DFT results

We ran PET-OMAD-S+D3(BJ) (machine-learned potential) on trigonal Bi₂SbSe₃ (space group #156) and found that its unit cell volume (Z = 2) is 321.0 Å³.
We ran GGA-PBEsol on rhombohedral MnTiF₆ (space group #148) and found that its unit cell volume (hexagonal axes) is 338.8 Å³, its number of atoms in the cell is 24 and its volume per atom is 14.12 Å³.
We ran r²SCAN on TlPbAl3SiO8 (space group Pc) and found that its volume of the conventional unit cell is 406.0 Å³, its number of formula units Z is 2 and its volume per atom is 14.50 Å³.
We ran r²SCAN on LaMg2Zn2 (space group I4/mmm) and found that its unit cell volume is 229.8 Å³, its number of formula units Z is 2 and its volume per atom is 22.98 Å³.
We ran HSE on orthorhombic TiTaW₂Si₂ (space group #42) and found that its cell volume V (Z = 4) is 356.3 Å³.
When hexagonal LiTaO₂ (space group #187) is calculated with r²SCAN, the unit cell volume is 114.8 Å³ and the number of atoms in the cell is 12.
We ran r2SCAN+rVV10 on tetragonal Pa₃Al (space group #139) and found that its unit cell volume is 179.4 Å³ and its number of atoms in the cell is 8.
When hexagonal KSrCO₃F (space group #187) is calculated with GGA-PBEsol, the unit cell volume (7 atoms) is 110.9 Å³.